- Sn2Ti4C (I4/mmm): r²SCAN atomic volume 17.4 A^3/atom
- vertical PtSeTe/BiITe heterostructure of monolayers: r²SCAN+rVV10 with HSE06 band edges band offset CBM(PtSeTe) − CBM(BiITe) 0.869 eV
- CdY2Ge2 (P4/mbm), neutral V_Y defect, Y-rich: r²SCAN unrelaxed formation energy E_f 3.62 eV
- In3IrMgLa (Pmma): r²SCAN quadrupole asymmetry parameter for lanthanum 0.98, La quadrupolar coupling constant CQ (absolute value) 36.5 MHz, highest NQR transition frequency for La 7.01 MHz, Vzz(Mg) -3.90 ×10²¹ V/m², quadrupole asymmetry parameter for magnesium 0.05
- NiCaAsH2 (P63/mmc): r²SCAN interband contribution to ε2 at 3 eV 8.1, interband contribution to ε2 at 5 eV 8.7
- C2/m BiSe2(100) on P4/nmm SrHCl(001): r²SCAN+rVV10 work of separation 0.323 J m-2, minimum distance across the interface d_min 2.97 Å, interfacial dipole energy -0.565 eV
- ordered Zr0.5Ti0.5Ge (Pmn21): r²SCAN+rVV10 net magnetic moment μ 0.00 μB per atom
- antiferroelectric NaCN, (0 1 0) surface plane, NaCN-terminated, with NaCN beneath: r²SCAN Na surface-atom displacement along the outward normal, referenced to the slab center -0.07 Å, C surface-atom displacement along the outward normal, referenced to the slab center 0.12 Å, N surface-atom displacement along the outward normal, referenced to the slab center -0.05 Å
- GaSr2BaO4F (I4/mcm): r²SCAN theoretical E_gap 4.78 eV
- monoclinic Sr2SiO4, V_Sr defect, site 4e at 0.31 0.16 0.08, in the growth that favours it most: r²SCAN with HSE06 band edges (remark: further charges may be stable) E_f(q = +1, EF = E_VBM) 4.00 eV, E_f(q = 0, EF = E_VBM) 3.92 eV, E_f(q = -1, EF = E_VBM) 3.98 eV, E_f(q = -2, EF = E_VBM) 5.93 eV
- Ca3RuO6 (P21/c): r²SCAN+U formation energy from the elements -2.37 eV atom⁻¹
- Li6Si2O7 (P-421m), positive charge carriers (holes): HSE06 + spin-orbit coupling (remark: The holes are so heavy that they may hop rather than move in bands, which the calculation assumes) maximum S²σ/τ at 300 K 11 ×10¹⁰ W/(m K² s), maximum S²σ/τ at 600 K 14 ×10¹⁰ W/(m K² s), maximum S²σ/τ at 900 K 14 ×10¹⁰ W/(m K² s)
- W2Mo2CrN5 (P3m1), +1.5% uniaxial strain along [0001], other dimensions held: LDA electronic DOS in a window of about ±0.2 eV centered on the Fermi energy 0.665 states/eV per atom
- Ba2SmNbO6 (Fm-3m), electrons: r²SCAN + spin-orbit coupling absolute Seebeck coefficient S(T = 600 K) at doping level N = 1e+18 cm⁻³ -732 μV/K, absolute Seebeck coefficient S(T = 600 K) at doping level N = 1e+19 cm⁻³ -534 μV/K, absolute Seebeck coefficient S(T = 600 K) at doping level N = 1e+20 cm⁻³ -335 μV/K, absolute Seebeck coefficient S(T = 600 K) at doping level N = 1e+21 cm⁻³ -141 μV/K
- Na3Ba3P2Sb (P-62m): r²SCAN+D4 theoretical E_gap 1.27 eV
- RhSr2As (Amm2): r²SCAN+rVV10 G-modulus 19.0 GPa, E-modulus 50.2 GPa, Poisson's coefficient ν 0.33, crystal density 5.45 g/cm3, bulk modulus 47.3 GPa, universal elastic anisotropy index 0.86
- BaMgSnWO6 (R3m): G₀W₀@r²SCAN theoretical lowest direct QP bandgap (G0W0, before subtracting the exciton binding energy) 4.23 eV
- SiH3I (Pmn21), on the lattice of SiH3Br: r²SCAN+D3(BJ) frequency of the lowest Γ-point optical mode (negative values denote imaginary frequencies) 40.34 1/cm
- PtS2 (R-3m), S_i defect, in the growth that favours it most: r²SCAN+rVV10 with HSE06 band edges (remark: further charges may be stable) E_f(q = 0, EF = E_VBM) 1.23 eV
- Rh2IrGe4 (C2/m): r²SCAN elastic stiffness C46 -0.8 GPa
- InAu2La3 (P4/mmm): r²SCAN mean atoms-in-molecules (AIM) charge on La 1.39 e, mean atoms-in-molecules (AIM) charge on Au -1.50 e, mean atoms-in-molecules (AIM) charge on In -1.16 e
- Bi2CoFeO6 (Cm): HSE06 theoretical smallest valence-to-conduction band separation at the same k-point 3.25 eV, crystal density 7.77 g/cm3, E_compound − E_competing phases 27 meV per atom
- nalipoite (Li2NaPO4): r²SCAN electron DOS effective mass 0.57 m_e, effective density of states for electrons at T = 300 K 1.1e+19 per cm³, energy separation to the next conduction band 1.00 eV, hole eff. mass 5.8 m_e, m*_DOS,h 9.4 m_e, VB effective density of states at 300 K 7.2e+20 per cm³
- In2AlGaSe6 (R3m), -1.5% uniaxial strain along [11-20]: PET-MAD-S 1.6+D3(BJ) (machine-learned potential) strain energy per atom 1.497 meV per atom, axial stress under uniaxial loading (tensile positive) -1.271 GPa